formula  symmetry  method  energy width ΔE of the hyperbolic window [eV]  mean ε2 over 800–2500 nm (interband only, no Drude term)
AgAuZn  P-6m2  r²SCAN  0.00  20
CaYSi4  Immm  r²SCAN  0.00  47
Ca3Pd3Ge  Cmcm  r²SCAN  0.00  37
Mg2NbPd8  C2/m  r²SCAN  0.00  43
Ni2RuPt  P4/mmm  r²SCAN  0.00  105
Mg3RhIr2In3  P-62m  r²SCAN  0.00  26
LaCu4Zn2  I4/mmm  r²SCAN  0.00  37
Pd3Bi2Se  C2/c  r²SCAN  0.00  62
Fe4CoPtSi2  P-4m2  r²SCAN  0.00  18
CaIrPdGa2  P4/nmm  r²SCAN  0.00  49
Sr2PtAu3In4  P-4m2  r²SCAN  0.00  41
NiRu4Al5  P4/mmm  r²SCAN  0.00  21
NaEuPt2P2  P6_3/mmc  r²SCAN  0.50  24
La2Pd3GaAl4  P-4m2  r²SCAN  0.00  39
TiPtAl  P-62m  r²SCAN  0.23  32
Y3Pd3Ga2  Cmcm  r²SCAN  0.00  45
YPdPtAl  P-6m2  r²SCAN  0.00  38
YGaSn2  P4/mmm  r²SCAN  0.00  67
SrCaNi4Ge2  P-6m2  r²SCAN  0.73  8.4
Y4BiPSe2  P2/m  r²SCAN+rVV10  0.22  6.1
CaAu4Ge  Pmma  r²SCAN  0.00  40
ScNi5  P6/mmm  r²SCAN  0.00  49
Sr3PtGa3Ge2  P-62m  r²SCAN  0.00  23
Li3CuP3  C2/m  r²SCAN  0.57  4.2
Mg12Pd6Ga  R-3  r²SCAN  0.00  48
CaCu5-type lanthanum pentanickel  P6/mmm  r²SCAN  0.00  43
Zr8C3As2N3  P-3m1  r²SCAN  0.00  39
Ba2Mg6AgGa  R-3m  r²SCAN  0.00  37
PdSnTe3  P21/m  r²SCAN+rVV10  0.00  32